When COS (carbonyl sulfide) (space group R3m) is calculated with HSE06, the theoretical minimum direct band gap is 6.07 eV and the theoretical band gap with SOC is 5.89 eV.
We ran HSE06 on C10H14MnO9 (space group P-1) and found that its theoretical minimum direct band gap is 4.61 eV.
When KYbSiS₄ (space group P2₁) is calculated with r2SCAN+rVV10, the theoretical minimum direct band gap is 0.23 eV.
We ran HSE06 on SrSe₂ (space group I4/mcm) and found that its theoretical minimum direct band gap is 2.49 eV and its theoretical band gap with SOC is 1.48 eV.